DFT results

When A15 V₃Sn (space group Pm3̄n, #223) is calculated with DFT (LDA), the conventional cell volume is 114.4 Å³ and the number of formula units Z is 2.
We ran PBE+D3(BJ) on Al1 Ga1 P2 (space group R3m, #160) and found that its conventional cell volume (hexagonal axes) is 243.7 Å³, its number of atoms in the cell is 12 and its volume per atom is 20.31 Å³.
When As2 Se1 Y2 Zn1 (space group R3̄m, #166) is calculated with r²SCAN+rVV10, the conventional cell volume (hexagonal axes, Z = 6) is 875.9 Å³.
We ran MACE-MPA-0 (machine-learned potential) on Al2 Ga2 O8 Sn1 (space group C2/m, #12) and found that its conventional cell volume (26 atoms) is 300.6 Å³.
We ran r²SCAN+D4 on As3 In5 P2 (space group I4̄m2, #119) and found that its conventional cell volume (20 atoms) is 541.9 Å³.
When half-Heusler lithium zinc arsenide is calculated with SevenNet-l3i5 (machine-learned potential), the conventional cell volume (12 atoms) is 213.7 Å³ and the volume per atom is 17.81 Å³.
We ran DFT (r2SCAN) on MgCd2Sb2 (space group P-3m1) and found that its conventional cell volume (5 atoms) is 133.7 Å³.
We ran SevenNet-0 (machine-learned potential) on Ni1 Pd1 Zn2 (space group P4/mmm, #123) and found that its conventional cell volume is 53.70 Å³ and its number of formula units Z is 1.
We ran rev-vdW-DF2 on Cr2 Ga2 S3 Se3 (space group Cm, #8) and found that its conventional cell volume (20 atoms) is 414.4 Å³.
We ran PET-OMat-S (machine-learned potential) on Ag2 Cu1 Zn1 (space group C2/m, #12) and found that its conventional cell volume (Z = 2) is 125.1 Å³ and its volume per atom is 15.63 Å³.
When Al2 Bi1 La1 O6 (space group P4/mmm, #123) is calculated with SevenNet-l3i5 (machine-learned potential), the conventional cell volume is 110.1 Å³, the number of formula units Z is 1 and the volume per atom is 11.01 Å³.
When spinel zinc cobaltite is calculated with r²SCAN+U, the conventional cell volume (Z = 8) is 525.3 Å³.
When Cs1 Ir1 Se2 (space group P3̄m1, #164) is calculated with hybrid DFT (HSE06), the conventional cell volume (Z = 1) is 102.4 Å³.
We ran GFN1-xTB (tight binding) on Ga1 In1 N2 (space group R3̄m, #166) and found that its conventional cell volume (hexagonal axes) is 151.0 Å³, its number of formula units Z is 3 and its volume per atom is 12.58 Å³.
We ran DFT (LDA) on Bi2 Pb1 S4 (space group R3̄m, #166) and found that its conventional cell volume (hexagonal axes, 21 atoms) is 518.5 Å³.
We ran MS-B86bl on Sc4MoWN8 (space group F222) and found that its conventional cell volume is 739.1 Å³ and its number of formula units Z is 4.
We ran PET-MAD-S 1.6 (machine-learned potential) on Al2PAs (space group R3m) and found that its conventional cell volume (hexagonal axes) is 260.4 Å³ and its number of formula units Z is 3.
We ran DFT (r2SCAN) on Ba4InNbO8 (space group P4/nmm) and found that its conventional cell volume is 464.2 Å³ and its number of atoms in the cell is 28.
We ran DFT-PBE on TiYAl2O6 (space group P-3m1) and found that its conventional cell volume (Z = 1) is 110.6 Å³.
When In1 N8 Sc6 Y1 (space group Pm, #6) is calculated with DFT (LDA), the conventional cell volume is 183.8 Å³ and the number of atoms in the cell is 16.
When Pt1 S2 Se2 Sn1 (space group P2/m, #10) is calculated with PET-MAD-S 1.6+D3(BJ) (machine-learned potential), the conventional cell volume is 134.3 Å³ and the number of formula units Z is 1.
We ran BEEF-vdW on Ba1 La3 (space group P4/mmm, #123) and found that its conventional cell volume is 167.4 Å³ and its number of atoms in the cell is 4.
We ran r²SCAN+rVV10 on potassium trisulfide (K₂S₃) (space group Cmc2₁, #36) and found that its conventional cell volume (Z = 4) is 526.8 Å³.
We ran DFT (LDA) on Mg2 P4 Si1 Sn1 (space group I4̄, #82) and found that its conventional cell volume (16 atoms) is 354.9 Å³ and its volume per atom is 22.18 Å³.
We ran PET-MAD-S 1.6 (machine-learned potential) on CsKH2F4 (space group I422) and found that its conventional cell volume is 258.7 Å³ and its number of atoms in the cell is 16.
We ran DFT (r2SCAN) on Pd1 Se1 Sr2 (space group R3̄m, #166) and found that its conventional cell volume (hexagonal axes, Z = 3) is 366.6 Å³.
We ran MS-PBEl on WZrC2 (space group P-6) and found that its conventional cell volume (12 atoms) is 146.5 Å³ and its volume per atom is 12.21 Å³.
When Br4 Cl1 P1 (space group P4̄3m, #215) is calculated with r²SCAN+rVV10, the conventional cell volume (Z = 1) is 202.3 Å³.
When Si2GeS6 (space group C2) is calculated with DFT-PBEsol, the conventional cell volume is 387.3 Å³ and the number of formula units Z is 2.
We ran PBE+D3(BJ) on Bi2 S1 Te2 (space group R3m, #160) and found that its conventional cell volume (hexagonal axes) is 456.2 Å³, its number of atoms in the cell is 15 and its volume per atom is 30.41 Å³.
When Co1 O3 Tc1 (space group R3c, #161) is calculated with r²SCAN+U, the conventional cell volume (hexagonal axes, 30 atoms) is 318.3 Å³ and the volume per atom is 10.61 Å³.
We ran OFR2 on chalcopyrite CuGaSe2 (space group I-42d) and found that its conventional cell volume is 343.0 Å³, its number of formula units Z is 4 and its volume per atom is 21.44 Å³.